DFT results

Compound; Space group; Functional; Square of the largest thickness-shear coupling factor k [%]; Thin-film piezo coefficient e31f (max.) [C/m²]; Energy-harvesting figure of merit FOM_max [GPa]
SrZnB2O5; C2; DFT (r2SCAN); 9.8; 0.71; 7.7
BaCuFeLuO₅; No. 99; r²SCAN+U and HSE06; 15.4; 1.44; 9.7
Y3CuSnS7; P63; DFT (r2SCAN); 5.8; 0.58; 2.4
Ca2MnVO7; Cm; r²SCAN+U and HSE06; 4.7; 0.43; 2.0
strontium aluminum oxide SrAl₂O₄; No. 4; DFT (r2SCAN); 4.6; 0.53; 3.3
Al₂CaO₇Sb₂; No. 155; DFT (r2SCAN); 0.4; 0.17; 0.34
CaZn2Ti2O7; Imm2; DFT (r2SCAN); 8.7; 0.88; 6.9
CuCNH₂S₂; No. 19; DFT (r2SCAN); 0.8; 0.12; 0.23
Sr2ScGaS5; Cmc21; DFT (r2SCAN); 0.5; 0.22; 0.43